Computed values

As3 Be2 Sb1 Si1 Sn1 in P1 | DFT (LDA) (remark: doubtful: it includes the strain energy of another functional's geometry) | formation enthalpy -0.10 eV/atom
α-copper(II) orthovanadate | DFT-r2SCAN | formation enthalpy -1.71 eV/atom